SrCuMnSe3 (space group Cmcm) | PBEsol | volume of the conventional unit cell: 494.0 Å³ | number of atoms in the cell: 24
RbAlSiO4 (space group I-4) | vdW-DF-cx | cell volume: 230.8 Å³ | number of atoms in the cell: 14